mBEEF run on WRuIrCu (Pmmm, No. 47) finished: conventional cell volume = 53.83 Å³, number of atoms in the cell = 4
HSE06+D3 run on α-tetrafluoromethane (remark: doubtful: the pseudopotential, basis or grid may have caused an error) finished: conventional cell volume (Z = 4) = 264.3 Å³, volume per atom = 13.21 Å³
DFT-PBEsol run on HfCo₂Al (P4/mmm, No. 123) finished: conventional cell volume = 211.2 Å³, number of atoms in the cell = 16, volume per atom = 13.20 Å³
DFT-PBE run on zinc tin arsenide (P4̄m2, No. 115) finished: conventional cell volume = 104.7 Å³, number of formula units Z = 1
DFT (r2SCAN) run on Ti₂TlC (P6₃/mmc, No. 194) finished: conventional cell volume (8 atoms) = 122.2 Å³
PBEsol+D3(BJ) run on MgZnO₂ (P4/mmm, No. 123) finished: conventional cell volume = 37.49 Å³, number of atoms in the cell = 4
HSEsol run on chalcopyrite silver aluminium telluride finished: conventional cell volume (16 atoms) = 477.0 Å³
MACE-MPA-0 (machine-learned potential) run on Sr₂TiSnO₆ (P4/mmm, No. 123) finished: conventional cell volume = 130.4 Å³, number of atoms in the cell = 10
DFT (r2SCAN) run on VNi2 (I4/mmm) finished: conventional cell volume = 67.71 Å³, number of formula units Z = 2
DFT (r2SCAN) run on Al2WN3 (P3m1) finished: conventional cell volume = 62.82 Å³, number of formula units Z = 1, volume per atom = 10.47 Å³
r²SCAN+U run on BaNi₂HfO₆ (C2/m, No. 12) finished: conventional cell volume (Z = 4) = 480.0 Å³
HSE06+D3 run on (C₂H₁₀N₂)(Br₂)Br₂ (C2/c, No. 15) finished: conventional cell volume (Z = 4) = 925.2 Å³